Computed values

At the DFT (r2SCAN) level, Li2ZrN2 (space group P-3m1, No. 164) shows a theoretical density of 4.37 g/cm3, a signed distance to the hull of all other phases (positive above) of -114 meV atom⁻¹ and a cohesive energy (E_coh) of 5.00 eV atom⁻¹.
At the DFT (r2SCAN) level, Sr2ZnSiC6 (space group P-6m2) shows a theoretical density of 3.79 g/cm3, a signed distance to the hull of all other phases (positive above) of -40 meV atom⁻¹, a cohesive energy (E_coh) of 5.79 eV atom⁻¹ and a total density of states (TDOS) at E_F of 0.31 per eV per atom.
According to DFT (PBE), alpha-SrMnO3 (space group P6_3/mmc, No. 194) has a theoretical density of 5.34 g/cm3, a signed distance to the hull of all other phases (positive above) of -20 meV atom⁻¹ and a cohesive energy (E_coh) of 5.28 eV atom⁻¹.
At the DFT (PBE) level, RuVSe (space group F-43m, No. 216) shows a theoretical density of 7.67 g/cm3, a signed distance to the hull of all other phases (positive above) of 360 meV atom⁻¹, a cohesive energy (E_coh) of 5.03 eV atom⁻¹ and a total density of states (TDOS) at E_F of 0.68 per eV per atom.